First-principles data

We ran GGA-PBE on D022 NbAl3 in #139 and found that its unit-cell volume (Z = 2) is 128.6 Å³.